Calculated properties

Compound & Space group & Theory & Remark & Result \\
\hline
Rb2TlInH4 & Pmc21 & HSE06 & - & unit-cell volume (Z = 2) 391.2 Å³; volume per atom 24.45 Å³ \\
AuCuInY & Imm2 & PET-MAD-S 1.6 (machine-learned potential) & - & unit-cell volume 157.8 Å³; number of atoms in the cell 8; volume per atom 19.73 Å³ \\
MnSe$_{4}$SnTl$_{2}$ & I$\bar{4}$2m & r2SCAN & - & unit-cell volume (16 atoms) 450.7 Å³ \\
Ca2AuScO4 & P4/mmm & RPBE & - & unit-cell volume 117.8 Å³; number of atoms in the cell 8 \\
GeOSr$_{3}$ & Pnma & MACE-MPA-0 (machine-learned potential) & - & unit-cell volume 517.6 Å³; number of formula units Z 4 \\
GeNi$_{4}$O$_{8}$Ti & F$\bar{4}$3m & r2SCAN & not the ground state & unit-cell volume (Z = 4) 565.9 Å³ \\
C4H6S4 & P-1 & r2SCAN+rVV10 & - & unit-cell volume 178.8 Å³; number of atoms in the cell 14; volume per atom 12.77 Å³ \\
CoSi & Pnma & r2SCAN & - & unit-cell volume 90.77 Å³; number of atoms in the cell 8 \\